Calculated properties

Calculations on Mg$_{i}$ migration in monoclinic hafnium oxide (q=+2) with RPA+ on HSE06's orbitals (remark: this method missed its lab check) yield a migration barrier (within the (-1 0 2) plane) of 2.92 eV.